Simulation summary

AlPt6La2 (space group P-3m1, No. 164) by DFT-r2SCAN -> elastic stiffness constant C11 247 GPa, elastic stiffness constant C12 112 GPa, elastic stiffness constant C13 112 GPa, elastic stiffness constant C33 207 GPa, elastic stiffness constant C44 32.6 GPa, elastic stiffness constant C14 11.6 GPa